According to r²SCAN+rVV10, the orthorhombic Sr2In2O5(100)/orthorhombic Mg2SiO4(101) interface has a shortest interfacial contact distance of 1.94 Å.
At the r²SCAN level, HfMn3 [P3m1, No. 156] shows a net magnetization of 0.00 μ_B/atom.
At the r²SCAN with HSE06's shift level, amorphous Sb59Se31Te10 (remark: a learned potential made the glass; this method failed a lab check: Tauc gap, between like materials) shows a computed Tauc band gap of 0.477 eV.
At the HSE06 level, Mg3Sn3S4Se2 [P3m1, No. 156] (remark: doubtful: it includes the strain energy of another functional's geometry) shows a formation enthalpy of -0.87 eV/atom.
At the r²SCAN level, LiSrC3O3N3 [C2/c, No. 15] (T = 300 K) shows a κL along a in a single 100 nm grain of 2.1 W/m-K, a phonon thermal conductivity in the b direction inside one 100 nm grain of 1.8 W/m-K and an intragranular κ_lat along the c axis (grain size 100 nm) of 1.3 W/m-K.
According to r²SCAN, ZrMoP [P-62m] has a ρλ product along the least favorable axis of 41.4 ×10⁻¹⁶ Ω m².
At the HSE06 level, chalcopyrite CuInTe2(110) with a tetragonal CuGaTe2(110) overlayer shows a valence band step from CuInTe2 to CuGaTe2 of 0.03 eV.
At the HSE06 level, KErTe2 [R-3m, No. 166] (remark: 4f levels left out) shows a computed direct gap Eg^dir of 3.08 eV and a computed Eg (with SOC) of 1.64 eV.
At the HSE06 + spin-orbit coupling level, p-type carriers in Ba2Lu2O5 [Ima2, No. 46] shows a thermoelectric power at 600 K and a carrier density of 1e+18 cm⁻³ of 624 uV/K, a thermoelectric power at 600 K and a carrier density of 1e+19 cm⁻³ of 426 uV/K, a thermoelectric power at 600 K and a carrier density of 1e+20 cm⁻³ of 234 uV/K and a thermoelectric power at 600 K and a carrier density of 1e+21 cm⁻³ of 92 uV/K.
According to r²SCAN, Ti2TaGe2 [P4/mbm, No. 127] has a R(450 nm) of 47 %, a R(550 nm) of 50 %, a R(633 nm) of 49 % and a R(650 nm) of 50 %.
At the r²SCAN level, Mg3RuO6 [R-3, No. 148] shows an rms thermal displacement of Mg atoms parallel to c at 298 K of 0.082 Å, an rms vibrational amplitude of magnesium in a direction perpendicular to c at 298 K of 0.080 Å, an rms thermal displacement of Ru atoms parallel to c at 298 K of 0.064 Å, an rms vibrational amplitude of ruthenium in a direction perpendicular to c at 298 K of 0.061 Å, an rms thermal displacement of O atoms parallel to c at 298 K of 0.083 Å and an rms vibrational amplitude of oxygen in a direction perpendicular to c at 298 K of 0.081 Å.
At the r²SCAN+rVV10 level, Ia-3 Mg3P2(100) on I-42m Cu2CdSiTe4(001) shows a work of separation (WoS) of 0.690 J/m^2, a shortest interfacial contact distance of 2.21 Å and a dipole-induced potential shift at the interface of -1.00 eV.
According to r²SCAN+rVV10, amorphous Ge18Se48Te34 (remark: a learned potential made the glass) has a mass density of 4.73 g/cm³.
At the r²SCAN level, the 121Sb Mössbauer spectrum of AlSnSbO6 [P-31c] shows a Sb isomer shift δ (vs. InSb) of 8.40 mm/s, an electric quadrupole interaction parameter eQV_zz for antimony of -1.86 mm/s, an electric field gradient (EFG) Vzz at antimony nuclei of 4.24 ×10²¹ V/m² and a ηQ(Sb) of 0.00.
At the r²SCAN level, YNbRh2Sb2 [Pmn21, No. 31] shows a Pugh's ductility index (B/G) of 2.13, a longitudinal wave speed cL of 5.05 km s⁻¹, a shear wave velocity of 2.71 km s⁻¹, a Debye sound velocity vD of 3.03 km s⁻¹, a characteristic Debye temperature Θ of 326 K and a κL,min of 0.76 W/m-K.
At the r²SCAN+U+rVV10 level, Mn3F8 [Cc, No. 9] shows a Curie point Tc of 22 K, a mean-field critical temperature of 42 K, a Curie–Weiss θ of 41 K, a spin wave (SW) bandwidth WSW of 8.2 meV, a spin-wave stiffness constant D of 5.2 meV Å² and an Aex of 0.19 pJ/m.
According to r²SCAN, Rh5Ir6Zn [Immm, No. 71] has an electric field gradient (EFG) Vzz at zinc nuclei of 0.28 ×10²¹ V/m², a ηQ(Zn) of 0.04, an absolute value of the nuclear quadrupole coupling constant of zinc of 0.815 MHz and a highest zero-field quadrupole resonance frequency of the Zn nuclei of 0.244 MHz.
According to r²SCAN+rVV10 with HSE06 band edges, Vac(Ge) in chalcopyrite cadmium germanium arsenide (under the most favorable growth conditions for the defect) has a formation energy at the VBM for charge state +2 of 1.67 eV, a formation energy at the VBM for charge state +1 of 1.88 eV, a formation energy at the VBM for charge state 0 of 1.64 eV, a formation energy at the VBM for charge state -1 of 2.49 eV, a formation energy at the VBM for charge state -2 of 3.17 eV and a formation energy at the VBM for charge state -3 of 4.09 eV.
According to r²SCAN, Pd8Bi2As [C2/m, No. 12] has an ε2 at 3 eV excluding the intraband (Drude) term of 12 and an ε2 at 5 eV excluding the intraband (Drude) term of 6.8.
According to PET-MAD-S 1.6 (machine-learned potential), Ta(Ti) (5-fold site) in Ti5P3 [P63/mcm, No. 193] (1-in-20 replacement) has an energy of substitution of 0.74 eV.
At the r²SCAN level, Y8C3OSe3 [R-3m, No. 166] shows a shortest Y–C bond length of 2.50 Å, a shortest Y–O bond length of 2.58 Å and a shortest Y–Se bond length of 2.87 Å.
At the r²SCAN level, Ti2O(PO4)2 [C2/m, No. 12] (T = 600 K) shows a median heat-carrier speed in the least thermally conductive direction of 2.4 km s⁻¹ and a median lifetime of the phonons responsible for heat conduction along the hardest heat-flow direction of 3.1 ps.
At the r²SCAN level, monoclinic ytterbium oxyhydroxide shows an a-axis electron effective mass of 11 mₑ and a me*[010] of 28 mₑ.
At the r²SCAN level, Ti3Ru2Pd [P4/mmm, No. 123] shows a R(450 nm) of 52 %, a R(550 nm) of 52 %, a R(633 nm) of 51 % and a R(650 nm) of 50 %.